DFT results

tetragonal SrTiO3; DFT-r2SCAN; cell volume 238.3 Å³; number of formula units Z 4
BeCd4Te5 [I-4, #82]; DFT-PBEsol; conventional cell volume 624.6 Å³; number of formula units Z 2
Zr2VCN2 [I4mm, #107]; DFT-PBEsol (remark: doubtful); unit-cell volume (Z = 2) 133.5 Å³
CoPt3 [Pm-3m, #221]; DFT-HSE06; volume of the unit cell 58.56 Å³; number of atoms in the cell 4; volume per atom 14.64 Å³